DFT results

crystal, symmetry, method, compression modulus [GPa]
SnAs3, R-3m, DFT-r2SCAN, 44
Zr4PdPtSi4, C2/m, PET-OMat-S (machine-learned potential), 145
CoAlO3, Pna2_1, DFT-r2SCAN, 267
CaRe2O8, P-3m1, PET-OMat-S+D3(BJ) (machine-learned potential), 24
LaAu2Al3, P6/mmm, DFT-r2SCAN, 107
Al2TeS2, I4_1md, DFT-r2SCAN, 31
BSi2As, I-42d, DFT-PBEsol, 112
Ti5Co4Ni, P4/mmm, DFT-r2SCAN, 162
KNa2NiO2, I4/mmm, DFT-r2SCAN, 45
YMg11Pt, C2/m, DFT-r2SCAN, 49
Nb3Cr2Mo3, Immm, MACE-MPA-0 (machine-learned potential), 259
Sc4AgIn3, Im-3m, DFT-r2SCAN, 77
YAuGa6, P4/mmm, DFT-r2SCAN, 85
Sn6GeO8, F-43m, DFT-r2SCAN, 38
MgCdSn2O6, R3, DFT-r2SCAN, 153
rubidium hexafluoroplatinate(IV) (Rb2PtF6), P-3m1, DFT-r2SCAN, 30
CeNi9Si2, I4_1/amd, DFT-r2SCAN, 193
Hf2Mo2C3, C2/m, DFT-r2SCAN, 223
HfCoPtZn, F-43m, DFT-r2SCAN, 175
VFePt2, Pmmn, DFT-r2SCAN, 208
AlP2O6NH3F, P3, DFT-r2SCAN, 47
Gd3Si2O8Br, Ima2, DFT-r2SCAN, 105
FeNi2, I4/mmm, DFT-r2SCAN, 204
Sc5Sb2, Cmcm, DFT-r2SCAN, 73
Ta2NbFe3, P4/mmm, DFT-r2SCAN, 198
Cu2ZnO4, I4_1/a, DFT-r2SCAN, 146
Ti4Co3Cu, Pmmm, EAM (force field), 125
ScPd6Al5, Cmmm, DFT-r2SCAN, 160
Rb2NaP, P6_3/mmc, PET-OMAD-S (machine-learned potential), 15
LiAg3O2, Ibam, DFT-r2SCAN, 80
C8H4MnO4, P2/c, r²SCAN+rVV10, 22
K4Ni3O6, P1, r²SCAN+U, 42